First-principles data

r2SCAN+U gives sarcopside Fe3(PO4)2 (space group P21/c) (at 600 K) a frequency below which heat is carried in 100 nm grains (50%) of 69 cm-1 and a frequency below which heat is carried in 100 nm grains (90%) of 201 cm-1.
r2SCAN+rVV10 gives KSnSb (space group P63mc) a field gradient Vzz (K) of -0.64 ×10²¹ V/m², a field gradient's asymmetry (K) of 0.00, a quadrupole coupling size (K) of 0.940 MHz, a highest NQR line (K) of 0.470 MHz, a field gradient Vzz (Sn) of -13.8 ×10²¹ V/m² and a field gradient's asymmetry (Sn) of 0.00.
r2SCAN predicts that the 99Ru Mössbauer spectrum of Nb5FeRu10B4 (space group P4/m) has a mean isomer shift against Ru metal of -0.12 mm/s.
r2SCAN+rVV10 gives Ba3InBi3 (space group Cmce) a mean Bader charge (Ba) of 1.30 e, a mean Bader charge (In) of 0.16 e and a mean Bader charge (Bi) of -1.35 e.